Simulation summary

At the PBE level, HfSiO4 in F-43m shows a unit cell volume of 562.8 Å³ and a number of atoms in the cell of 24.
According to r²SCAN, IrPt₇Ge₂Si₆ in Pm has a unit-cell volume (Z = 1) of 244.3 Å³.
At the r2SCAN+rVV10 level, TlYBr4 in P2/c shows a unit cell volume of 416.4 Å³, a number of atoms in the cell of 12 and a volume per atom of 34.70 Å³.
At the r²SCAN level, Zr₂PtPdGe₂ in P6̄m2 shows a unit cell volume (6 atoms) of 103.6 Å³.